r2SCAN+rVV10 predicts that In3SbS6 (#11) has a nearest neighbours (In–S) of 2.48 Å and a nearest neighbours (Sb–S) of 2.52 Å.
r2SCAN + spin-orbit coupling predicts that hole carriers in PdNb2S5 (#12) (remark: The undoped crystal's own electrons and holes change the coefficient by 10 μV/K or more up to 10²¹ per cm³ at 300 K, up to 10²¹ at 600 K and up to 10²¹ at 900 K, and the second set's often at heavier doping and lower temperature too. Those values, of which some even have their sign reversed, hang on the overlap, and on giving electrons and holes the same relaxation time. r2SCAN can close a real gap. HSE06 gives these bands no gap) has a Seebeck coefficient at 900 K (doping 1e+18 per cm³) of -19 μV/K, a Seebeck coefficient at 900 K (doping 1e+19 per cm³) of -19 μV/K, a Seebeck coefficient at 900 K (doping 1e+20 per cm³) of -17 μV/K and a Seebeck coefficient at 900 K (doping 1e+21 per cm³) of 7 μV/K.
DFT-r2SCAN gives Ga3Mg2Sc (#123) an electrons per atom (filled shells, Sc 3d) of 1.9, a band centre from the Fermi level (filled shells, Sc 3d) of -1.92 eV, an electrons per atom (filled shells, Ga 4s) of 1.4, a band centre from the Fermi level (filled shells, Ga 4s) of -6.31 eV, an electrons per atom (filled shells, Ga 4p) of 2.7 and a band centre from the Fermi level (filled shells, Ga 4p) of -2.99 eV.
r2SCAN with HSE06 band edges predicts that Li on Mg's site in Cs4Mg3H10 (Cmce) (site 4a at 0 0 0, in equilibrium with the phases into which the crystal would decompose) has a formation energy with Fermi level in mid gap of 1.34 eV.
DFT-r2SCAN predicts that the (010) facet of phosphorus nitride imide (#19) (outermost layer N, subsurface H, from the bulk band edges) has a surface ionization energy of 7.46 eV.
DFT-r2SCAN predicts that La7Co2Sn3 (Cmmm) has a plasma frequency of 2.30 eV, a rms Fermi velocity of 3.78 ×10⁵ m/s, a resistivity times mean free path of 38.8 ×10⁻¹⁶ Ω m², a lowest plasma frequency of 0.90 eV, a highest plasma frequency of 3.34 eV and a resistivity times mean free path along best axis of 20.3 ×10⁻¹⁶ Ω m².
DFT-r2SCAN predicts that the (20-1) facet of Pd5S2 (#15) (outermost layer S, subsurface Pd) has a work function of 5.15 eV.
r2SCAN+rVV10 gives BaMoO3(100)/hafnium silicate (110) (remark: this method failed a lab check: work of separation) a work of separation of 1.12 J/m².
r2SCAN shifted to the HSE06 gap gives RbTl2Al3F12 (R-3m) a refractive index at long wavelengths of 1.55, an electronic permittivity of 2.40, a refractive index at 589 nm of 1.57, a birefringence at long wavelengths of 0.003, a birefringence at 589 nm of 0.005 and a Abbe number of 50.
DFT-r2SCAN gives the (103) facet of ordered NiSn0.25Ge0.75 (#11) (no spin) a work function of 4.54 eV.
DFT-r2SCAN gives L12 ScPt3 (Pm-3m) a nearest neighbours (Sc–Pt) of 2.81 Å.
DFT-r2SCAN gives Bi2Rh3S2 (#12) a resistivity times mean free path along worst axis of 61.1 ×10⁻¹⁶ Ω m².